DFT results

Within r2SCAN+rVV10, Ba2BiAs2 (Cmmm) is found to have an interband contribution to ε2 at 3 eV of 14 and an interband contribution to ε2 at 5 eV of 6.6.

Ti2IrPdAl2 (P-6m2) was studied in r²SCAN, where its interband contribution to ε2 at 3 eV equals 10 and its interband contribution to ε2 at 5 eV equals 8.8.